| Crystal | Space group | System | Theory | Adsorption energy of H by a learned potential, on a structure that it relaxed and DFT didn't [eV] | Adsorption energy of NH3 by a learned potential, on a structure that it relaxed and DFT didn't [eV] | Adsorption energy of H less that of NH3 by a learned potential, on a structure that it relaxed and DFT didn't [eV] |
|---|---|---|---|---|---|---|
| NaAlGeTe4 | I-4 | (100) surface, slab: large | learned potential, on a structure that it relaxed and DFT didn't | 0.96 | -0.75 | 1.71 |